First-principles data

formula & space group & functional & result \\
\hline
Cl8 Hf8 Mg1 N8 & R$\bar{3}$ & DFT-r2SCAN & net magnetization 0.00 μB per atom \\
magnesium bromide/Mo$_{0.75}$W$_{0.25}$Se$_{2}$ bilayer & - & r²SCAN+rVV10 & areal binding energy 12.3 meV Å⁻²; interface spacing 3.59 Å; interfacial dipole shift -0.0964 eV \\